DFT results

Q: What does optB88-vdW give for trigonal SrScAg$_{2}$Ga$_{2}$ (P$\bar{3}$m1)?
A: The volume of the conventional unit cell is 134.6 Å³, the number of atoms in the cell is 6 and the volume per atom is 22.44 Å³.